DFT results

* CaBGeH in P3m1, No. 156: DFT-PBEsol heat of formation -0.36 eV per atom
* Fr5Pb2F9 in R32: DFT-r2SCAN heat of formation -2.69 eV per atom
* Ta2VN3 in P-6m2, No. 187: PET-MAD-S 1.6 (machine-learned potential) heat of formation -1.34 eV per atom
* V2GaP in P6_3/mmc, No. 194: SCAN (remark: doubtful: it includes the strain energy of another functional's geometry) heat of formation -0.44 eV per atom
* TiWCuAl in F-43m, No. 216: PET-MAD-S 1.6 (machine-learned potential) heat of formation 0.12 eV per atom
* SbSI in C2/m, No. 12: r²SCAN+D4 heat of formation -0.36 eV per atom [experimental value: SbSI (phase not stated): formation enthalpy = -25.4 kcal/mol, or -0.367 eV/atom (vapour pressure measurement)]
* AuBiIn in F-43m, No. 216: PET-OMat-S (machine-learned potential) heat of formation -0.09 eV per atom
* cubic Laves phase LaAl2 in Fd-3m: DFT-r2SCAN heat of formation -0.54 eV per atom [experimental value: formation enthalpy = -36 kcal/mol (298 K)]
* BeCO3 in Cc: r²SCAN+rVV10 heat of formation -2.01 eV per atom [experimental value: BeCO3 (phase not stated): formation enthalpy = -245 kcal/mol (298.15 K)]
* CsI2Cl in Pnma, No. 62: r²SCAN+rVV10 heat of formation -1.18 eV per atom
* B5SeS4 in C2/m: DFT-r2SCAN heat of formation -0.41 eV per atom
* Pt2S2SeTe in P3m1: rev-vdW-DF2 heat of formation -0.39 eV per atom
* Co2PtO5 in C2/c: r²SCAN+U heat of formation -0.95 eV per atom
* K2NiP2 in Cmcm, No. 63: DFT-r2SCAN heat of formation -0.58 eV per atom
* LiBeSi in P4/nmm: DFT-PBEsol heat of formation -0.04 eV per atom
* LiSrAuBiAs in P4/nmm, No. 129: DFT-PBE heat of formation -0.68 eV per atom